Formula & Symmetry & Functional & Remark & Result \\
\hline
cubic CuAuSr$_{2}$ & Fm$\bar{3}$m & r²SCAN & - & volume of the unit cell (16 atoms) 432.6 Å³ \\
tetragonal Cu$_{2}$CaSi$_{2}$ & I4/mmm & r²SCAN & - & volume of the conventional unit cell (10 atoms) 160.6 Å³; volume per atom 16.06 Å³ \\
monoclinic C$_{8}$P$_{4}$S$_{3}$ & Cm & r²SCAN+rVV10 & - & unit-cell volume (Z = 8) 2226 Å³; volume per atom 18.55 Å³ \\
VSn4S4Se6 & P3m1 & rev-vdW-DF2 & - & unit-cell volume 357.0 Å³; number of formula units Z 1; volume per atom 23.80 Å³ \\
monoclinic Cr$_{4}$LiN$_{5}$ & C2/m & r²SCAN & - & unit-cell volume (20 atoms) 172.2 Å³ \\
C5H12N2S & P21/c & r²SCAN+D3(BJ) & doubtful: two programs disagree under rVV10 & unit cell volume 700.5 Å³; number of atoms in the cell 80; volume per atom 8.756 Å³ \\
cubic Al$_{4}$MgLi & F$\bar{4}$3m & HSE & - & cell volume V 443.0 Å³; number of atoms in the cell 24 \\
chalcopyrite AlCuS$_{2}$ & I$\bar{4}$2d & vdW-DF3-opt2 & - & unit-cell volume 295.2 Å³; number of atoms in the cell 16 \\
rock-salt CsF & Fm$\bar{3}$m & r²SCAN, at 300 K with vibrations & - & unit cell volume 224.3 Å³; number of formula units Z 4; volume per atom 28.04 Å³ \\
Y2AuGa2 & C2/m & r²SCAN & - & volume of the unit cell (20 atoms) 438.4 Å³; volume per atom 21.92 Å³ \\
tetragonal SnTiCa$_{2}$O$_{6}$ & I4/m & MACE-MPA-0 (machine-learned potential) & - & unit cell volume 244.8 Å³; number of atoms in the cell 20 \\
rhombohedral SnMg & R$\bar{3}$m & r²SCAN & - & unit cell volume (hexagonal axes) 143.4 Å³; number of atoms in the cell 6 \\
cubic RuGe & Pm$\bar{3}$m & r²SCAN & - & conventional cell volume (Z = 1) 27.38 Å³ \\
monoclinic PuUNa$_{2}$Te$_{4}$ & P2/m & r²SCAN+rVV10 & - & volume of the conventional unit cell (8 atoms) 260.2 Å³ \\
CsAlSiS4 & I-4 & r²SCAN & - & volume of the conventional unit cell 404.2 Å³; number of formula units Z 2 \\
hexagonal Ga$_{2}$CuAgO$_{4}$ & P$\bar{6}$m2 & PBEsol+U & - & volume of the conventional unit cell (Z = 1) 91.27 Å³ \\
CsF₆PdZn & No. 74 & r²SCAN & - & volume of the conventional unit cell (Z = 4) 590.4 Å³ \\
monoclinic NbCoO$_{4}$ & C2/m & r²SCAN & - & unit cell volume 281.3 Å³; number of formula units Z 4 \\
tetragonal PtB & I4/mmm & r²SCAN & - & cell volume (Z = 4) 109.7 Å³ \\
LaAg2Mg & Fm-3m & r²SCAN & - & volume of the unit cell (16 atoms) 378.7 Å³ \\
TeSe2 & C2 & HSE06+D3(BJ) & - & unit cell volume 160.1 Å³; number of atoms in the cell 6; volume per atom 26.69 Å³ \\
monoclinic SnGeSi$_{4}$O$_{12}$ & C2 & rigid-ion Morse (force field) & - & unit cell volume (Z = 2) 513.9 Å³ \\
trigonal Mn$_{2}$SrAs$_{2}$ & P$\bar{3}$m1 & RPBE & - & unit cell volume 118.2 Å³; number of atoms in the cell 5 \\
tetragonal Rh$_{6}$CrY & P4/mmm & MS0 & - & conventional cell volume (Z = 1) 116.3 Å³; volume per atom 14.53 Å³ \\